crystal  symmetry  system  theory  remark  result
film of KO(111) [Cmce] on PtS2(0001) [P-3m1]  -  -  r²SCAN+rVV10 with HSE06 band edges  -  valence band offset (KO relative to PtS2) -0.0538 eV; conduction band offset (KO relative to PtS2) 2.98 eV
Y3InS6  Pnnm  temp. 300 K  DFT-r2SCAN  -  frequency below which phonons contribute 50% of κL 58 cm^-1; frequency below which phonons contribute 90% of κL 156 cm^-1
CoPt(100) [P4/mmm] on top of PtO2(100) [Pnnm]  -  -  r²SCAN+rVV10  this method failed a lab check: work of separation  work per unit area to separate the interface into two free surfaces 3.15 J m⁻²
Hf7N8  P-1  -  DFT-r2SCAN  -  Hf 5d contribution to N(EF) in states per eV per Hf atom 0.34; N 2p contribution to N(EF) in states per eV per N atom 0.075
Y3WO7  C2221  (001) surface, ending in 2 O over YW, from the bulk band edges  r²SCAN+U  -  surface ionisation energy 4.56 eV
Fe5Ni  P4/mmm  -1.5% uniaxial strain along [001]  PET-OMat-S (machine-learned potential)  not the ground state  energy relative to the unstrained structure 1.069 meV/atom; uniaxial normal stress (compression negative) -0.639 GPa
LaMg3Bi3  R-3  holes  HSE06 + spin-orbit coupling  -  thermoelectric power at 300 K and a carrier density of 1e+18 cm⁻³ 401 uV/K; thermoelectric power at 300 K and a carrier density of 1e+19 cm⁻³ 209 uV/K; thermoelectric power at 300 K and a carrier density of 1e+20 cm⁻³ 61 uV/K
glassy B0.24C0.61N0.15 (3.048 g/cm3)  -  -  r²SCAN+rVV10  a learned potential made the glass; the glass is under strong stress  harmonic heat capacity at 100 K 0.0747 J/(g K); harmonic heat capacity at 150 K 0.203 J/(g K); harmonic heat capacity at 200 K 0.368 J/(g K); harmonic heat capacity at 250 K 0.549 J/(g K); harmonic heat capacity at 300 K 0.727 J/(g K); harmonic heat capacity at 400 K 1.04 J/(g K)
LaPd2Cu3  P6/mmm  -  DFT-r2SCAN  -  La 5d orbital occupancy per atom 2.1; occupied La 5d band center relative to the Fermi level -3.11 eV; La 4f orbital occupancy per atom 0.2; occupied La 4f band center relative to the Fermi level -2.62 eV; Pd 4d orbital occupancy per atom 9.3; occupied Pd 4d band center relative to the Fermi level -3.34 eV
CsNi2Te3  R-3m  elements: metals  r²SCAN+rVV10  -  formation energy E_f of the most favorable swap defect between two different elements 2.22 eV
Zr5Te6  P-3m1  -  DFT-r2SCAN  -  bulk modulus K 74 GPa
Fr2Mg2S3  C2/m  -  r²SCAN+rVV10 shifted to the HSE06 gap  -  refractive index at 589 nm for light polarized at 23° to a 2.03; b-axis refractive index at 589 nm 2.04; refractive index at 11° from [001] at a wavelength of 589 nm 2.07
Zn4Te3Se  P-43m  valence-band holes  r²SCAN + spin-orbit coupling  -  thermoelectric power at 300 K and a carrier density of 1e+18 cm⁻³ 462 uV/K; thermoelectric power at 300 K and a carrier density of 1e+19 cm⁻³ 268 uV/K; thermoelectric power at 300 K and a carrier density of 1e+20 cm⁻³ 105 uV/K; thermoelectric power at 300 K and a carrier density of 1e+21 cm⁻³ 32 uV/K
MgIr2Si2  Pmmn  -  DFT-r2SCAN  -  density 10.07 g/cm3; average nearest-neighbor distance 2.436 angstrom; a 3.855 angstrom; unit-cell parameter b 4.231 angstrom; c lattice constant 9.400 angstrom; first-shell ⟨d⟩ at the Si site 2.704 angstrom
Y4Ru2In5  P2/m  -  DFT-r2SCAN  -  Y 4d contribution to N(EF) in states per eV per Y atom 0.55; Ru 4d contribution to N(EF) in states per eV per Ru atom 0.94; In 5s contribution to N(EF) in states per eV per In atom 0.049; In 5p contribution to N(EF) in states per eV per In atom 0.48
Zr2V4Al3N3  C2/c  -  DFT-r2SCAN  -  bulk modulus K 161 GPa
ScZr4Ti  P-1  -  DFT-r2SCAN  -  Vzz(Sc) 2.64 ×10²¹ V/m²; η of the EFG at Sc 0.71; Sc quadrupolar coupling constant CQ (absolute value) 14.1 MHz; highest-frequency Sc NQR line 2.85 MHz; Vzz(Ti) -1.71 ×10²¹ V/m²; η of the EFG at Ti 0.93
NaNiSbO4  P2/c  -  DFT-r2SCAN  -  V/N 12.5 A^3/atom
Hf3Au4Ge2  P-62m  -  DFT-r2SCAN  -  wavelength at the reflectance minimum 600 nm; R at the reflectance dip 45 %
ScW4Mo5  P4/mmm  -  DFT-r2SCAN  -  elastic constant C11 438 GPa; elastic constant C12 154 GPa; elastic constant C13 133 GPa; elastic constant C33 375 GPa; elastic constant C44 87.7 GPa; elastic constant C66 110 GPa
glassy Zn0.74W0.2In0.06O1.43  -  -  r²SCAN+rVV10  a learned potential made the glass; this method failed its lab check; its conductivities tend to be low  Allen-Feldman thermal conductivity at 300 K 0.595 W m-1 K-1; thermal diffusivity at 300 K 0.244 mm²/s
MoSi2-type FeAl2  -  -  DFT-r2SCAN  -  percent a-axis strain at 1% volumetric strain 0.37; percent change in lattice parameter c per 1% change in volume 0.26
MgAl2S4  Pnma  Al on S's site, site 4c at 0.07 0.25 0.77  DFT-HSE06  further charges may be stable  E(-/0) - E_VBM 3.15 eV; E_CBM - E(-/0) 0.91 eV; E(2-/-) - E_VBM 3.64 eV; E_CBM - E(2-/-) 0.42 eV; E(3-/2-) - E_VBM 3.68 eV; E_CBM - E(3-/2-) 0.39 eV
SrTi(PO4)2  C2/c  -  DFT-r2SCAN  -  elastic constant C11 95.5 GPa; elastic constant C12 51.3 GPa; elastic constant C13 27.5 GPa; elastic constant C22 212 GPa; elastic constant C23 68.6 GPa; elastic constant C33 136 GPa